HSE06 run on Ag2ZnZr2F14 (C2/m), (100) surface, ending in F (out of AgF3) over AgF2 (out of AgF3) and Zr, from the bulk band edges finished: surface ionization energy = 9.38 eV
HSE06 run on pyrochlore Lu2Ti2O7, (110) face, terminated by a half-occupied layer of LuTi, with 2 O beneath, from the bulk band edges finished: surface ionization energy = 7.09 eV
PBEsol run on MgZnSn6O8, 2D sheet (remark: doubtful) finished: ionization energy = 3.45 eV
BEEF-vdW run on CdSn4Te5 (I4/mmm, tetragonal), (100) face, 8.8 Å film finished: surface ionization energy = 4.73 eV